Simulation summary

Sr2Zn2O2SeTe (P3m1) by DFT-r2SCAN → density 5.129 g/cm3, avg. NN distance r_NN 2.203 Å, a 4.107 Å, cell length c 12.07 Å, mean Sr-site bond distance (CN = 3) 2.452 Å
amorphous Ge23Te77 by r²SCAN+rVV10 (remark: a learned potential made the glass) → density 5.40 g/cm3
BiInTe (R-3m) by r²SCAN+rVV10 → density 6.97 g/cm3, energy above the lowest-energy combination of other phases 36 meV per atom, cohesive energy E_c 2.83 eV atom⁻¹, electronic density of states at the Fermi level N(E_F) 0.05 per eV per atom
La6NbNi (P4/nmm) by DFT-r2SCAN → density 6.26 g/cm3, cohesive energy E_c 4.35 eV atom⁻¹, electronic density of states at the Fermi level N(E_F) 1.07 per eV per atom